Calculated properties

DFT (PBE) run on Sr2MnSbO6 (space group I4/m) finished: unit cell volume = 257.2 Å³, number of atoms in the cell = 20, volume per atom = 12.86 Å³
hybrid DFT (HSE06) run on Ca2ScSe3 (space group Immm) finished: unit cell volume = 284.5 Å³, number of atoms in the cell = 12, volume per atom = 23.71 Å³
hybrid DFT (HSE06) run on V4CuZn (space group P4/mmm) finished: unit cell volume (Z = 1) = 78.20 Å³
DFT (r2SCAN) run on VNiRhIr (space group Pmmm) finished: unit cell volume (Z = 1) = 51.32 Å³